DFT results

Compound; Space group; Theory; Remark; Result
HfTiSe₄; P2/m; r2SCAN+D3(BJ); -; "volume of the unit cell 141.3 Å³; number of atoms in the cell 6"
Ni₂Te; P6₃/mmc; DFT-r2SCAN; -; "volume of the unit cell (Z = 2) 93.09 Å³; volume per atom 15.52 Å³"
Mg₃Hf₂ZrIr₃In₃; Imm2; DFT-PBEsol; -; "volume of the unit cell 419.8 Å³; number of atoms in the cell 24"
TiVN₂; R3̄m; MACE-MPA-0 (machine-learned potential); -; "volume of the unit cell (hexagonal axes) 107.6 Å³; number of atoms in the cell 12; volume per atom 8.969 Å³"
Ge₉SnSi₂; Cm; GFN1-xTB (tight binding); -; "volume of the unit cell (24 atoms) 586.5 Å³; volume per atom 24.44 Å³"
GaAl₄P₄As; R3m; PET-OMat-S (machine-learned potential); -; "volume of the unit cell (hexagonal axes) 641.6 Å³; number of atoms in the cell 30"
NaGaSSe; R3m; DFT (LDA); -; "volume of the unit cell (hexagonal axes) 468.6 Å³; number of formula units Z 6"
BaGdSi₄N₇; P6₃mc; PBE+U; -; "volume of the unit cell 325.0 Å³; number of atoms in the cell 26"
tetragonal barium titanium oxide; P4mm; DFT-PBEsol; -; volume of the unit cell (Z = 1) 63.28 Å³
CoFe; R3̄m; PET-OMat-S (machine-learned potential); -; volume of the unit cell (hexagonal axes, 6 atoms) 67.94 Å³
CrRu₃Pt₂; Pm; DFT-r2SCAN; -; volume of the unit cell (Z = 1) 82.46 Å³
Ni₃Pd; Imm2; MACE-MPA-0 (machine-learned potential); -; "volume of the unit cell 97.36 Å³; number of atoms in the cell 8"
Al₃Ta₃N₈; Pm; PET-OMat-S+D3(BJ) (machine-learned potential); -; volume of the unit cell (14 atoms) 184.5 Å³
Ga₄PAsSb₂; Cm; MACE-MPA-0 (machine-learned potential); -; "volume of the unit cell 411.9 Å³; number of formula units Z 2"
Nb3Mo2Ru; Cmmm; DFT-r2SCAN; -; "volume of the unit cell 393.4 Å³; number of formula units Z 4; volume per atom 16.39 Å³"
MnGe₄S₂Se₃; R3m; DFT-r2SCAN; not the ground state; "volume of the unit cell (hexagonal axes) 652.2 Å³; number of formula units Z 3; volume per atom 21.74 Å³"